[DFT (PBEsol)] ordered CoAs₀.₂₅Sb₀.₇₅ (space group Pmm2, #25): density of states within about 0.4 eV of the Fermi level = 0.708 states/eV per atom
[HSE06 hybrid DFT] Lu₂O₂(O₂) (space group C2/m, #12), (001) face, O termination above Lu, from the bulk band edges: surface ionization energy = 6.73 eV
[r2SCAN meta-GGA] CeTh₃O₈ (space group Pm-3m, #221): density = 9.30 g/cm³, energy above competing phases = 6 meV/atom, cohesive energy = 7.78 eV/atom
[HSE06 + SOC] AlAs₁₋ₓSbₓ (x = 0.3125)–Al₀.₂₅Ga₀.₇₅As₀.₇₅Sb₀.₂₅ heterointerface grown on AlAs₀.₆₈₇₅Sb₀.₃₁₂₅(001): electron barrier from the first layer into the second = -0.184 eV, hole barrier from the first layer into the second = -0.327 eV, calculated first layer's gap = 1.599 eV, calculated second layer's gap = 1.088 eV